DFT results

Crystal & Symmetry & Method & Remark & Result \\
\hline
LiHS & Pcca & r2SCAN & - & conventional cell volume (Z = 8) 373.6 Å³ \\
MgZn3O4 & Pm & HSE06 & - & conventional cell volume (8 atoms) 95.25 Å³ \\
Ga2SbP & P-4m2 & PBEsol & - & volume of the unit cell 96.25 Å³; number of atoms in the cell 4 \\
Y$_{2}$ScAlO$_{6}$ & P-6m2, #187 & PET-OMAD-S (machine-learned potential) & - & cell volume V 124.9 Å³; number of atoms in the cell 10; volume per atom 12.49 Å³ \\
NiGa$_{3}$O$_{3}$ & P321, #150 & r2SCAN & - & unit cell volume (Z = 3) 232.7 Å³ \\
Cr$_{2}$SiOSe$_{4}$ & Pmma, #51 & r2SCAN+rVV10 & - & cell volume 351.4 Å³; number of formula units Z 2 \\
AlTaO$_{4}$ (aluminum tantalate) & I-4m2, #119 & PET-MAD-S 1.6 (machine-learned potential) & - & volume of the conventional unit cell 136.6 Å³; number of atoms in the cell 12 \\
scheelite-type BaWO4 & I41/a & PBE0 & - & cell volume 406.6 Å³; number of formula units Z 4; volume per atom 16.94 Å³ \\
Zn$_{2}$SiO$_{4}$ (zinc silicate) & I-42m, #121 & r2SCAN & - & unit cell volume 171.9 Å³; number of atoms in the cell 14 \\
B2 rhodium aluminide & - & PBEsol & - & volume of the unit cell (Z = 1) 26.25 Å³; volume per atom 13.13 Å³ \\
CaAl$_{2}$Ge$_{2}$ & P-3m1, #164 & PBEsol & - & unit-cell volume 105.7 Å³; number of formula units Z 1 \\
In5Zn & C2/m & HSE06 & doubtful: it relaxed to a cell whose proportions differ from the given one's by over 8% & volume of the conventional unit cell 300.5 Å³; number of atoms in the cell 12; volume per atom 25.04 Å³ \\
TiPt$_{7}$ & I4/mmm, #139 & MEAM (force field) & - & unit cell volume (Z = 2) 242.8 Å³; volume per atom 15.18 Å³ \\
AlB4N3As2 & Cm & rev-vdW-DF2 & - & conventional cell volume 264.9 Å³; number of formula units Z 2 \\
cubic LaTiO3 & Pm-3m & r2SCAN & - & cell volume 61.20 Å³; number of atoms in the cell 5 \\
Ti$_{3}$AlCu$_{12}$ & Fmm2, #42 & r2SCAN & - & cell volume 800.0 Å³; number of formula units Z 4; volume per atom 12.50 Å³ \\
Ta$_{2}$C (tantalum hemicarbide) & R-3m, #166 & r2SCAN & - & cell volume (hexagonal axes, Z = 3) 125.2 Å³ \\
Hg$_{3}$ZnSTe$_{3}$ & R3m, #160 & MACE-MPA-0 (machine-learned potential) & - & unit-cell volume (hexagonal axes) 786.6 Å³; number of formula units Z 3 \\
V$_{4}$CuAsN$_{2}$ & P-6m2, #187 & PBE & - & cell volume V (8 atoms) 92.72 Å³ \\
Ba$_{3}$Cr$_{2}$ZrO$_{9}$ & C2, #5 & r2SCAN+U & - & unit cell volume (30 atoms) 388.5 Å³; volume per atom 12.95 Å³ \\
ZnCrSnS4 & Imma & r2SCAN & - & volume of the conventional unit cell (Z = 4) 559.2 Å³ \\
Pt$_{5}$Au & P4/mmm, #123 & PET-OMat-S (machine-learned potential) & - & unit-cell volume (Z = 1) 95.80 Å³ \\
Pb2Ti2O5 & P4/mmm & vdW-DF3-opt2 & - & unit cell volume (9 atoms) 124.6 Å³ \\
4Hc-TaSe2 & P63mc & vdW-DF2 & - & volume of the unit cell (Z = 4) 301.0 Å³ \\